Task: estimate the r2SCAN result for monoclinic TbO(OH).
Answer: frequency of the highest phonon mode 3813 cm^-1, highest zone-center longitudinal optical phonon frequency 3813 cm^-1, average phonon frequency 631 cm^-1, equivalent Debye temperature for the first phonon frequency moment 1210 K, maximum phonon gap width Δω_max 2988 cm^-1 and zero-point energy 117.3 meV per atom

Q: What does r2SCAN+rVV10 give for VSbSe3 (Pnma)?
A: The frequency of the highest phonon mode is 318 cm^-1, the highest zone-center longitudinal optical phonon frequency is 318 cm^-1, the average phonon frequency is 153 cm^-1, the equivalent Debye temperature for the first phonon frequency moment is 294 K, the maximum phonon gap width Δω_max is 51 cm^-1 and the zero-point energy is 28.5 meV per atom.

Q: What does r2SCAN give for rock-salt LaN (Fm-3m) (remark: has imaginary modes; may be too low, without LO-TO splitting)?
A: The frequency of the highest phonon mode is 511 cm^-1.

Q: What does r2SCAN give for MgZn2S3 (Cmc21)?
A: The frequency of the highest phonon mode is 393 cm^-1, the highest zone-center longitudinal optical phonon frequency is 393 cm^-1, the average phonon frequency is 224 cm^-1, the equivalent Debye temperature for the first phonon frequency moment is 430 K, the maximum phonon gap width Δω_max is 36 cm^-1 and the zero-point energy is 41.7 meV per atom.